BaNi2V2O8 (barium nickel vanadium oxide) (R-3, no. 148); r²SCAN+U; calculated density 4.88 g/cm^3; decomposition energy ΔE_d (compound minus competing phases) -13 meV atom⁻¹